First-principles data

Formula; Symmetry; Functional; Result
Bi4NiY2; P-4m2, No. 115; r²SCAN+rVV10; "cell volume V 186.7 Å³; number of atoms in the cell 7; volume per atom 26.67 Å³"
ReWS3Te; P2_1/m, No. 11; rVV10; "cell volume V (Z = 2) 246.9 Å³; volume per atom 20.57 Å³"
Bi2As2STe5; R3m; BEEF-vdW; "cell volume V (hexagonal axes) 957.2 Å³; number of atoms in the cell 30"
cubic perovskite TiBaO3; -; vdW-DF3-opt2; "cell volume V (5 atoms) 63.50 Å³; volume per atom 12.70 Å³"
SnReS2Te2; Imm2, No. 44; DFT-r2SCAN; "cell volume V 671.6 Å³; number of atoms in the cell 24; volume per atom 27.98 Å³"
InAuO2; P63/mmc; rev-vdW-DF2; "cell volume V 119.9 Å³; number of atoms in the cell 8; volume per atom 14.99 Å³"
CSi7; P-4m2; DFT-PBEsol; cell volume V (Z = 1) 138.1 Å³
SnNbTa3; C2/c, No. 15; DFT-r2SCAN; "cell volume V 747.2 Å³; number of formula units Z 8; volume per atom 18.68 Å³"
ZnEuBr4; I4_1/a, No. 88; PBE+U; cell volume V (Z = 4) 744.5 Å³
NbO2Cl; P2_1/m, No. 11; r²SCAN+D4; "cell volume V 147.8 Å³; number of formula units Z 2"
S2O5; P-1, No. 2; r²SCAN+rVV10; "cell volume V 192.4 Å³; number of atoms in the cell 14"
Hf2MgN3; P-3m1, No. 164; DFT-r2SCAN; cell volume V (6 atoms) 67.86 Å³